First-principles data

1. monoclinic C2TaTi5 [Pm, No. 6]: PET-OMat-S (machine-learned potential) cell volume per atom 14.7 A^3/atom
2. orthorhombic BiHfTi(100) surface [Pnma, No. 62], slab thickness = 10.9 Å: rev-vdW-DF2 (remark: doubtful: it includes the strain energy of another functional's geometry) surface formation energy 1.81 J m⁻²
3. wurtzite ZnO [P63mc], Na on Zn's site next to a vacancy of Zn: DFT-HSE06 (remark: the host may rearrange around Na_Zn–v_Zn(0)) transition level (0/2−) above Ev 1.22 eV, transition level (0/2−) below Ec 1.31 eV
4. C11b AlCr2 [I4/mmm, No. 139]: DFT-r2SCAN (remark: without LO-TO splitting) ω_max(Γ) 404 cm-1
5. orthorhombic In4IrPdSr2 [Amm2, No. 38]: DFT-r2SCAN perceptual lightness L* 75, colour parameter a* 5, b* 0.00, C*ab 5
6. Cu2MgSnSe4 [I-4], (110) surface, ending in Se over CuSn, from the bulk band edges: DFT-HSE06 valence band maximum below the vacuum level 5.44 eV
7. orthorhombic La4Rh3Si [Pmm2, No. 25]: DFT-r2SCAN cell volume per atom 24.4 A^3/atom
8. K2LiPa3S8 [Cm]: r2SCAN+rVV10 ΔEf -1.75 eV per atom
9. P21/c Pd7Se2(001) on Fm-3m LiI(100): r2SCAN+rVV10 (remark: this method failed a lab check: work of separation) ideal work of separation 0.57 J m⁻²
10. tetragonal CuLa2LiO2Se2 [P-4m2, No. 115]: DFT-PBEsol frequency of the lowest Γ-point optical mode (negative values denote imaginary frequencies) 69.31 cm-1, relative permittivity εr (electronic contribution, averaged over directions) 7.084, long-wavelength index of refraction (isotropic average) 2.662, birefringence Δn (ne − no) -0.146
11. rock-salt CaO [Fm-3m], -3% uniaxial strain along [110]: HSE06+BSE Eb (lowest direct exciton) 0.462 eV, E_opt (first bright exciton) 5.063 eV, BSE refractive index at 589 nm 2.012 [observed: unstrained CaO (cubic, Fm-3m): refractive index 1.83 (at 589 nm, light microscopy)]
12. LaMg11Zn [C2/m]: DFT-r2SCAN N(EF) 0.36 per eV per atom
13. tetragonal NiZn8 [I4/mmm, No. 139]: SOGGA cell volume per atom 13.1 A^3/atom
14. AuP10 [P-1], (-111) surface, ending in Au2P over 2 P, from the bulk band edges: DFT-HSE06 surface EA 3.58 eV
15. rhombohedral Nb3Ta4 [R-3m, No. 166]: DFT-r2SCAN cell volume per atom 18.1 A^3/atom
16. Rh2In3 [P-3m1]: DFT-r2SCAN (remark: metallic, and in good metals electrons carry most of the heat) κel at room temperature from the Wiedemann–Franz relation 48 W/m-K, ratio of bulk modulus to shear modulus 2.75, speed of sound (longitudinal) 4.49 km/s, transverse elastic wave velocity vt 2.22 km/s, Debye-averaged speed of sound 2.49 km/s, TD 277 K, minimum phonon thermal conductivity 0.69 W/m-K
17. 2H-SiC [P63mc], Si vacancy: DFT-HSE06 300 K emission peak width (FWHM) for capture of a CBM electron by the +2 charge state 0.40 eV
18. triclinic C17H13F4NOS [P-1, No. 2]: r2SCAN+rVV10 electron band mass 11.00 m_e
19. La5AgTe4 [Immm]: r2SCAN+rVV10 elastic tensor component C11 91.6 GPa, elastic tensor component C12 14.6 GPa, elastic tensor component C13 65.6 GPa, elastic tensor component C22 144 GPa, elastic tensor component C23 16.7 GPa, elastic tensor component C33 90.1 GPa
20. tetragonal K4O5W [I4, No. 79]: PBEsol+D3(BJ)-ATM electron band mass 0.80 m_e
21. cubic BiCs3O3 [P213, No. 198], at T = 300 K: r2SCAN+rVV10 heat-carrier mean free path (median) 18 nm, median phonon group velocity (heat-carrying modes) 1.2 km/s, thermal-conductivity-weighted median phonon lifetime 13 ps
22. monoclinic Cd2Pb3S2Te3 [Cm, No. 8]: DFT-r2SCAN calculated min. direct gap 1.242 eV
23. tetragonal HgMgP4Si2 [I-4, No. 82]: HISS electron band mass 0.46 m_e
24. orthorhombic ordered Hf0.75Ti0.25C [Cmmm, No. 65]: DFT-r2SCAN bulk modulus B0 246 GPa
25. monoclinic FeRuTe4 [P2/m, No. 10], at T = 600 K: DFT-r2SCAN grain-interior phonon thermal conductivity parallel to a at 100 nm grain size 6.0 W/m-K, intragranular κ_lat along the b axis (grain size 100 nm) 6.6 W/m-K, lattice contribution to the thermal conductivity along c within one grain of size 100 nm 5.4 W/m-K
26. Cs4Mn3Cl10 [I4/mmm], at 300 K: r2SCAN+U+rVV10 median group velocity of heat-carrying phonons along the direction of lowest thermal conductivity 1.1 km/s, median τph (heat carriers, lowest-κ direction) 17 ps
27. tetragonal Pt2ScSr [P4/mmm, No. 123]: DFT-r2SCAN NN Sc–Pt separation 2.81 Å, NN Sr–Pt separation 3.23 Å
28. orthorhombic CuSiTa [Imma, No. 74]: DFT-r2SCAN unscreened plasma energy of the conduction electrons 2.67 eV, smallest principal value of unscreened ħω_p 2.48 eV, position of the lowest plasmon resonance 20.10 eV, opaque-surface solar absorptance α_sol 45 %, visible transmittance T_vis at a film thickness of 10 nm 20 %, width of the hyperbolic region 0.00 eV
29. hexagonal BaGaIn [P-6m2, No. 187]: DFT-r2SCAN mean Ba Bader volume 31.1 Å^3, mean In Bader volume 35.5 Å^3, mean Ga Bader volume 31.4 Å^3
30. wurtzite-derived Mg2SbN3 [Cmc21]: PBEsol+D3(BJ) cell volume per atom 13.2 A^3/atom
31. MgFe4P12O36 [P1]: DFT-HSE06 highest Fe on-site moment magnitude within atom-centered spheres 4.14 Bohr magnetons
32. cubic AlMo4Se8 [F-43m, No. 216]: r2SCAN shifted to the HSE06 gap zero-frequency electronic refractive index 3.44, optical dielectric constant 11.9, real refractive index (589 nm) 3.87, direct-transition absorption onset at α = 1 × 10⁴ cm⁻¹ 0.91 eV, calculated absorption onset relative to the band gap 0.01 eV, direct-transition absorption onset at α = 10 × 10⁴ cm⁻¹ 1.19 eV